{"formula": "Zr2Au4Mg3", "sg": "No. 164", "xc": "DFT-HSE06", "unit cell volume (Z = 1) [Å³]": 172.3}
{"formula": "Cu2CoRhO4", "sg": "No. 12", "xc": "DFT-r2SCAN", "unit cell volume (Z = 2) [Å³]": 171.7, "volume per atom [Å³]": 10.73}
{"formula": "huntite-type NdFe3(BO3)4", "xc": "r²SCAN+U", "unit cell volume (hexagonal axes) [Å³]": 612.0, "number of formula units Z": 3}
{"formula": "Hg3ZnF4", "sg": "R-3", "xc": "r²SCAN+rVV10", "unit cell volume (hexagonal axes) [Å³]": 1001, "number of formula units Z": 6}
{"formula": "KNaSe3", "sg": "No. 36", "xc": "DFT-r2SCAN", "unit cell volume [Å³]": 561.8, "number of atoms in the cell": 20, "volume per atom [Å³]": 28.09}
{"formula": "Tl4SnS4", "sg": "No. 14", "xc": "r²SCAN+rVV10", "unit cell volume [Å³]": 1016, "number of atoms in the cell": 36}
{"formula": "ScIn3O6", "sg": "R3", "xc": "DFT-PBEsol", "unit cell volume (hexagonal axes) [Å³]": 373.6, "number of formula units Z": 3, "volume per atom [Å³]": 12.45}
{"formula": "Ru2Co2Ag", "sg": "I4mm", "xc": "DFT-PBEsol", "unit cell volume (Z = 2) [Å³]": 127.4, "volume per atom [Å³]": 12.74}
{"formula": "alpha-Cs3Sb2Cl9", "sg": "P321", "xc": "optB86b-vdW", "unit cell volume (Z = 1) [Å³]": 451.2}
{"formula": "KNaLiVSe4", "sg": "I-4", "xc": "DFT (LDA)", "unit cell volume [Å³]": 402.1, "number of atoms in the cell": 16}
{"formula": "Ba3HfTi2O9", "sg": "No. 38", "xc": "SevenNet-l3i5+D3(BJ) (machine-learned potential)", "unit cell volume [Å³]": 412.5, "number of formula units Z": 2}
{"formula": "CsKCoI4", "sg": "No. 11", "xc": "r²SCAN+U+rVV10", "unit cell volume [Å³]": 591.4, "number of atoms in the cell": 14}
{"formula": "Rb2Sn(OH)6", "sg": "No. 148", "xc": "r²SCAN+rVV10", "unit cell volume (hexagonal axes, Z = 3) [Å³]": 496.8}
{"formula": "Fe(OH)2F", "sg": "No. 5", "xc": "BEEF-vdW", "unit cell volume (Z = 4) [Å³]": 228.2}
{"formula": "Ag2RhF6", "sg": "P21/c", "xc": "DFT-r2SCAN", "unit cell volume [Å³]": 282.4, "number of atoms in the cell": 18}
{"formula": "Fe4Co3", "sg": "No. 166", "xc": "MACE-MPA-0 (machine-learned potential)", "unit cell volume (hexagonal axes) [Å³]": 245.2, "number of formula units Z": 3}
{"formula": "Re2Ni2OsIr", "sg": "No. 11", "xc": "DFT-r2SCAN", "unit cell volume (Z = 2) [Å³]": 157.3}
{"formula": "Ruddlesden-Popper Ba2SnO4", "sg": "I4/mmm", "xc": "PET-MAD-S 1.6 (machine-learned potential)", "unit cell volume [Å³]": 230.1, "number of formula units Z": 2}
{"formula": "RuOI2", "sg": "No. 71", "xc": "rVV10", "unit cell volume (8 atoms) [Å³]": 199.5, "volume per atom [Å³]": 24.94}
{"formula": "Al3Cu", "sg": "No. 221", "xc": "DFT-r2SCAN", "unit cell volume (4 atoms) [Å³]": 58.71}
{"formula": "KCa4(AsO4)3", "sg": "C2/c", "xc": "DFT-r2SCAN", "unit cell volume [Å³]": 1159, "number of atoms in the cell": 80}
{"formula": "Mg3ZnO4", "sg": "No. 6", "xc": "DFT-PBEsol", "unit cell volume [Å³]": 94.95, "number of formula units Z": 1}
{"formula": "GeO2", "sg": "Fm-3m", "xc": "DFT-r2SCAN", "unit cell volume (Z = 4) [Å³]": 107.4}
{"formula": "Sr2P2O2Se3", "sg": "No. 12", "xc": "MACE-MPA-0 (machine-learned potential)", "unit cell volume [Å³]": 402.8, "number of formula units Z": 2}